SrPd2As2 (I4/mmm) by SevenNet-l3i5 (machine-learned potential) => unit cell volume (Z = 2) 204.8 Å³, volume per atom 20.48 Å³
HfNiAs2 (Pnnm) by r2SCAN+rVV10 => unit cell volume 283.2 Å³, number of formula units Z 4
Ba3Rh2Hg2 (C2/m) by DFT-r2SCAN => unit cell volume 448.3 Å³, number of atoms in the cell 14, volume per atom 32.02 Å³
ScTaIn2As2 (F222) by DFT (LDA) => unit cell volume (Z = 4) 445.6 Å³
MgGeTi2O6 (R3) by DFT-PBEsol => unit cell volume (hexagonal axes) 326.2 Å³, number of atoms in the cell 30
Sc3Te2Se2 (C2/m) by DFT-r2SCAN => unit cell volume (Z = 2) 356.7 Å³, volume per atom 25.48 Å³
CaLa2SnN (P4/mmm) by DFT-r2SCAN => unit cell volume 128.4 Å³, number of atoms in the cell 5, volume per atom 25.67 Å³
Cs2PdBr4 (P4/mmm) by r2SCAN+rVV10 => unit cell volume (Z = 1) 285.1 Å³
MnCo3 (P63/mmc) by DFT-PBEsol (remark: doubtful: it relaxed to a cell whose proportions differ from the given one's by over 8%) => unit cell volume (8 atoms) 81.55 Å³
CuHg2AlSe4 (I-42m) by PET-OMAD-S (machine-learned potential) => unit cell volume (Z = 2) 396.4 Å³
HfTa2CrC4 (C2/m) by DFT-HSE06 => unit cell volume 176.9 Å³, number of atoms in the cell 16
CaAs3 (P-1) by DFT-r2SCAN => unit cell volume (Z = 2) 187.2 Å³, volume per atom 23.40 Å³
La2O2(O2) (C2/m) by DFT-HSE06 => unit cell volume 184.8 Å³, number of formula units Z 2
Rb2VPN4 (F-43m) by DFT-r2SCAN => unit cell volume (Z = 4) 490.9 Å³, volume per atom 15.34 Å³
WMo3S4Se4 (P3m1) by PBE+D3(BJ) => unit cell volume 222.0 Å³, number of formula units Z 1
Mn5Cu (Cmmm) by DFT-PBEsol => unit cell volume 129.7 Å³, number of formula units Z 2, volume per atom 10.81 Å³